{"formula": "zincite (zinc(II) oxide)", "case": "pair made of hydrogen at an interstitial site and a vacancy on the oxygen sublattice (H_i–V_O)", "xc": "HSE06", "pairing energy (isolated defects minus complex) for V_O^{+2} + H_i^{+1} ⇌ (V_O-H_i)^{+3} [eV]": -0.66}
{"formula": "Hf2TiBi", "sg": "Cmcm", "xc": "PBEsol", "formation energy from the elements [eV/atom]": -0.12}
{"formula": "CsKCuBr4", "sg": "P2_1/m, No. 11", "xc": "r²SCAN+U+rVV10", "EFG tensor eigenvalue V_zz for Cs [×10²¹ V/m²]": -1.23, "η_Q(Cs)": 0.82, "magnitude of e²qQ/h at the Cs site [MHz]": 0.102, "highest-frequency Cs NQR line [MHz]": 0.020, "EFG tensor eigenvalue V_zz for K [×10²¹ V/m²]": 1.23, "η_Q(K)": 0.17}
{"formula": "CdGaSbSe", "sg": "R3m", "xc": "r²SCAN + SOC", "remark": "The undoped crystal's own electrons and holes change the coefficient by 10 μV/K or more up to 10¹⁸ per cm³ at 600 K and up to 10¹⁸ at 900 K, and the second set's often at heavier doping and lower temperature too. Those values hang on the gap, and on giving electrons and holes the same relaxation time. r2SCAN usually makes a gap too narrow. HSE06 gives these bands a gap of 0.74 eV", "undoped electrical conductivity over relaxation time along the a axis at 300 K [×10¹⁸ per Ω m s]": 0.00015, "undoped electrical conductivity over relaxation time along the a axis at 600 K [×10¹⁸ per Ω m s]": 0.028, "undoped electrical conductivity over relaxation time along the a axis at 900 K [×10¹⁸ per Ω m s]": 0.20, "relaxation-time-normalized electrical conductivity of the undoped crystal parallel to the c axis at 300 K [×10¹⁸ per Ω m s]": 8.8e-05, "relaxation-time-normalized electrical conductivity of the undoped crystal parallel to the c axis at 600 K [×10¹⁸ per Ω m s]": 0.020, "relaxation-time-normalized electrical conductivity of the undoped crystal parallel to the c axis at 900 K [×10¹⁸ per Ω m s]": 0.17}
{"formula": "β-gallia", "sg": "C2/m, No. 12", "case": "substitutional cerium impurity at the gallium site (Ce_Ga), site 4i at 0.34 0 0.19", "xc": "HSE06", "remark": "further charges may be stable", "0–0 transition energy for hole capture starting from charge state 0 [eV]": 3.23, "Franck–Condon shift for hole capture at charge 0 [eV]": 1.09, "⟨ħω⟩ (h⁺ capture, initial q = 0) [meV]": 73, "lower bound on the Huang–Rhys factor S for hole capture in charge state 0": 15.1, "classical NMP hole-capture barrier (initial charge state 0) [eV]": 1.05, "luminescence band maximum for radiative capture of a hole by the defect with charge 0 [eV]": 2.14}
{"formula": "Sc3Ni2Rh", "sg": "P4/mmm, No. 123", "xc": "r2SCAN", "lightness (L*)": 67, "CIELAB red-green coordinate a*": 10, "CIE b*": 4, "CIELAB chroma C*": 11}
{"formula": "NaMg2BiSe", "sg": "P2_1/c, No. 14", "xc": "HSE06", "calculated E_gap [eV]": 1.71}
{"formula": "C4H6CaN6O8P2", "sg": "P2_1/c, No. 14", "xc": "r²SCAN+rVV10", "calculated energy band gap of an isolated layer [eV]": 5.39, "calculated E_g,dir (monolayer) [eV]": 5.42}
{"formula": "Y2ScNi9", "sg": "R-3m, No. 166", "xc": "r²SCAN + SOC", "magnetocrystalline anisotropy K [MJ/m³]": -0.19, "E_MAE [meV per magnetic atom]": -0.024, "spin contribution to the magnetization [T]": 0.15}
{"formula": "Pd4ZnGaP", "sg": "P4/mmm, No. 123", "xc": "PET-OMat-S (machine-learned potential)", "B_0 [GPa]": 142}
{"formula": "Co2AuSi4", "sg": "R-3m, No. 166", "xc": "r2SCAN", "spectral extent of optical hyperbolicity [eV]": 0.15, "average interband ε₂ between 800 and 2500 nm": 17}
{"formula": "LiBaCrF6", "sg": "P2_1/c, No. 14", "xc": "r²SCAN+U", "elastic stiffness constant C46 [GPa]": -3.2}
{"formula": "Y2MgPt4Ge3", "sg": "P-4m2", "xc": "r2SCAN", "shortest Pt–Ge distance [angstrom]": 2.40, "shortest Mg–Pt distance [angstrom]": 2.61, "shortest Y–Ge distance [angstrom]": 3.14}
{"formula": "Ge7Si9", "sg": "P1, No. 1", "xc": "r2SCAN", "elastic stiffness constant C45 [GPa]": 0.0, "elastic stiffness constant C46 [GPa]": 0.0, "elastic stiffness constant C56 [GPa]": 0.0}
{"formula": "2H-SiC", "sg": "P63mc", "case": "at 600 K", "xc": "r2SCAN", "κ_L,a [W m⁻¹ K⁻¹]": 180, "lattice thermal conductivity along the b axis [W m⁻¹ K⁻¹]": 180, "κ_ph ∥ c [W m⁻¹ K⁻¹]": 150}
{"formula": "CoNi2", "sg": "Pnma", "xc": "r2SCAN", "ω_p [eV]": 6.06, "root-mean-square Fermi velocity [×10⁵ m/s]": 4.84, "resistivity–mean free path product (ρλ) [×10⁻¹⁶ Ω m²]": 9.63, "ω_p,min [eV]": 5.90, "largest principal plasma frequency [eV]": 6.29, "resistivity–mean free path product along the best axis [×10⁻¹⁶ Ω m²]": 8.42}
{"formula": "ZnSe", "sg": "R3m", "case": "holes", "xc": "r²SCAN + SOC", "thermoelectric power (TEP) at 900 K with doping of 1e+18 per cubic centimetre [μV/K]": 654, "thermoelectric power (TEP) at 900 K with doping of 1e+19 per cubic centimetre [μV/K]": 456, "thermoelectric power (TEP) at 900 K with doping of 1e+20 per cubic centimetre [μV/K]": 264, "thermoelectric power (TEP) at 900 K with doping of 1e+21 per cubic centimetre [μV/K]": 112}
{"formula": "Ti2TaAl", "sg": "P4/mmm, No. 123", "xc": "r2SCAN", "net magnetic moment μ [μB/atom]": 0.00}
{"formula": "KCu3Te2", "sg": "C2/m", "xc": "r²SCAN + SOC", "valence-band spin splitting Δ_v [meV]": 0.00, "linear spin-splitting coefficient for holes [eV Å]": 0.00, "spin splitting of the conduction band [meV]": 0.00, "spin-splitting coefficient α for conduction electrons [eV Å]": 0.00}
{"formula": "NbMnRhGa", "sg": "F-43m", "xc": "r2SCAN", "gallium 4s occupation number per atom": 1.1, "centre of gravity of the occupied Ga 4s states with respect to the Fermi energy [eV]": -7.83, "gallium 4p occupation number per atom": 2.6, "centre of gravity of the occupied Ga 4p states with respect to the Fermi energy [eV]": -3.72}
{"formula": "Al2Ga2N3As", "sg": "P3m1, No. 156", "xc": "PET-OMat-S (machine-learned potential)", "formation energy from the elements [eV/atom]": -0.54}
{"formula": "WVS3Se", "sg": "P3m1, No. 156", "case": "+1% biaxial strain in the (0001) plane", "xc": "r²SCAN+D3(BJ)", "calculated E_gap [eV]": 0.00}
{"formula": "diamond cubic elemental silicon", "case": "cerium at a substitutional site (Ce_Si), in the growth that favours it most", "xc": "r²SCAN with HSE06 band edges", "formation energy at the VBM for charge state +2 [eV]": 3.91, "formation energy at the VBM for charge state +1 [eV]": 3.57, "formation energy at the VBM for charge state 0 [eV]": 4.35, "formation energy at the VBM for charge state -1 [eV]": 5.26, "formation energy at the VBM for charge state -2 [eV]": 6.72}
{"formula": "Ti4Cu3Hg", "sg": "I4/mmm, No. 139", "xc": "HSE06", "calculated E_gap [eV]": 0.00}
{"formula": "NbVS2Se2", "sg": "P-3m1, No. 164", "xc": "LDA", "remark": "doubtful", "V/N [Å^3/atom]": 17.9}
{"formula": "AlBiS2(11-20) surface", "sg": "R-3m, No. 166", "case": "5.2 Å film", "xc": "PBEsol", "γ_surf [J/m^2]": 0.56}
{"formula": "In3AsTeSe2", "sg": "Cm, No. 8", "xc": "r²SCAN+rVV10 shifted to the HSE06 gap", "refractive index n (λ → ∞)": 2.85, "high-frequency dielectric constant": 8.14, "refractive index at 589 nm": 3.25, "birefringence in the long-wavelength limit": 0.038, "refractive-index anisotropy at 589 nm": 0.156, "direct absorption edge (α = 1 μm⁻¹) [eV]": 1.39}
{"formula": "Cs3AgO", "sg": "P6_3/mmc, No. 194", "xc": "PBEsol", "electron band mass [m₀]": 0.60}
{"formula": "dimanganese nitride", "sg": "Pnnm, No. 58", "xc": "PBEsol", "density of states within about 0.4 eV of the Fermi energy [states/eV per atom]": 0.898, "spin polarization near E_F [%]": 10.21, "maximum local spin moment [Bohr magnetons]": 1.674, "observed": "Mn2N (orthorhombic, Pbcn): ordered moment 1.6 μB (for Mn, 120 K)"}
{"formula": "Yb5Sn3", "sg": "P6_3/mcm, No. 193", "xc": "r2SCAN", "spontaneous magnetization [T]": 0.045, "spin polarization P at the Fermi energy [%]": -51}
{"formula": "Ce3AgGeS7", "sg": "P6_3, No. 173", "case": "at 300 K", "xc": "r2SCAN", "median v_g (heat carriers, lowest-κ direction) [km s⁻¹]": 1.6, "median lifetime of heat-carrying phonons along the direction of lowest thermal conductivity [ps]": 14}
{"formula": "HfNbCrN3", "sg": "C2/m", "xc": "PBEsol", "remark": "not the ground state", "unit cell dimension a [angstrom]": 5.362, "b [angstrom]": 9.135, "lattice parameter c [angstrom]": 5.331, "ρ [g/cm3]": 9.859, "mean NN distance [angstrom]": 2.117, "cell angle beta (conventional cell) [°]": 109.5}